DFT results

crystal; space group; case; functional; result
Cs4La3CeTe8; R-3m, rhombohedral; -; r²SCAN+rVV10; site-projected magnetic moment of Ce 1.04 Bohr magnetons
RbH2TeCl8; P-1, triclinic; -; r²SCAN+rVV10; formation energy -0.93 eV per atom
La4RuPd; C2/c, monoclinic; -; r2SCAN meta-GGA; net magnetic moment μ 0.05 Bohr magnetons per atom
weberite-type La3TaO7; Cmcm; (011) surface, ending in O over 2 O; r2SCAN meta-GGA; E_surf 0.84 J m-2
Rb2NaNbTe4; I-42m, tetragonal; -; r²SCAN+rVV10; cell volume per atom 37.5 Å³/atom
Na3MoO3F3; R3; -; r2SCAN meta-GGA; formation energy -2.64 eV per atom
Ca4Ni2RuC5; C2/m, monoclinic; -; r2SCAN meta-GGA; "mean Bader effective charge QB of Ca 1.45 e; mean Bader effective charge QB of Ni -0.22 e; mean Bader effective charge QB of Ru -0.42 e; mean Bader effective charge QB of C -0.98 e"
AlGaAs2(001) [zincblende (100)] on GaAs(100), fit 2; -; -; r²SCAN+rVV10; "d_min across the interface 2.45 Å; interface dipole Δ 0.07 eV"
cubic Laves phase LuAl2(110) slab; Fd-3m, cubic; terminated by a half layer of Al over LuAl; r2SCAN meta-GGA; direction-averaged surface stress (tensile positive) 0.8 N/m
Y2Mg3Cu2; C2/m, monoclinic; -; r2SCAN meta-GGA; "Y-site Vzz -3.27 ×10²¹ V/m²; EFG asymmetry parameter η at the Y site 0.36; Cu-site Vzz -3.31 ×10²¹ V/m²; EFG asymmetry parameter η at the Cu site 0.09; Cu quadrupolar coupling magnitude 17.6 MHz; highest-frequency Cu NQR line 8.82 MHz"
TlInF3; I4/mmm, tetragonal; -; r2SCAN meta-GGA; "conduction-band effective mass parallel to the ab plane 1.1 m_0; electron effective mass along c 0.76 m_0"
SrAl2S4 (strontium thioaluminate); Cccm, orthorhombic; at 300 K; r2SCAN meta-GGA; "κ-weighted median phonon group velocity for transport along the least conductive direction 2.1 km/s; τ_median of heat carriers along the axis of smallest κ 9.5 ps"